Calculated properties

WC gives TiRuCN (P4/mmm, #123) a net magnetic moment μ of 0.05 μB per atom.

r2SCAN+SOC gives a neutral Hf vacancy defect (Vac(Hf)) in TaNb2HfC3 (R3m, #160) (28-atom simulation cell, with respect to the elemental phases) (remark: doubtful: it includes the strain energy of another functional's geometry) a defect formation energy of 3.97 eV.